crystal & space group & theory & remark & result \\
\hline
Ge2 Np1 Pt2 & P4/nmm & r²SCAN & - & largest atomic moment 3.80 μB; magnetisation 0.00 T; size of the spin polarisation at Fermi level 0.0 %; lead of parallel spins over the best other order -8 meV per magnetic atom \\
Cu1 Fe2 Li7 O10 & C2/m & r2SCAN+U & the magnetic order is undecided & largest atomic moment 2.55 μB; magnetisation 0.14 T; lead of parallel spins over the best other order -6 meV per magnetic atom \\
Fe15 Mo1 O24 & P3m1 & r2SCAN+U & - & largest atomic moment 3.94 μB \\
ThFeNi2Pt2 & Cmmm & r²SCAN & - & largest atomic moment 3.02 μB; magnetisation 0.45 T; size of the spin polarisation at Fermi level 37 %; lead of parallel spins over the best other order 96 meV per magnetic atom \\